First-principles data

According to r²SCAN+U, trigonal PaGeMoO6 (P-31c) has an EFG Vzz (Ge) of 0.54 ×10²¹ V/m², a ηQ(Ge) of 0.04, a Ge NQCC (absolute value) of 2.56 MHz, a highest Ge NQR frequency of 0.426 MHz, an EFG Vzz (Mo) of 0.82 ×10²¹ V/m² and a ηQ(Mo) of 0.07.

According to r2SCAN, RhPtGe2 (Pmn21) has an EFG Vzz (Rh) of 3.43 ×10²¹ V/m².

According to r²SCAN+rVV10, PbEu2S3 (P-3m1) has an EFG Vzz (Pb) of 1.04 ×10²¹ V/m², a ηQ(Pb) of 0.00, an EFG Vzz (Eu) of 0.68 ×10²¹ V/m², a ηQ(Eu) of 0.00, a Eu NQCC (absolute value) of 14.8 MHz and a highest Eu NQR frequency of 4.44 MHz.

According to r2SCAN, tetragonal Sc2FeRh5B2 (P4/mbm) has an EFG Vzz (Sc) of -1.62 ×10²¹ V/m², a ηQ(Sc) of 0.84, a Sc NQCC (absolute value) of 8.60 MHz, a highest Sc NQR frequency of 1.70 MHz, an EFG Vzz (Fe) of -0.39 ×10²¹ V/m² and a ηQ(Fe) of 0.00.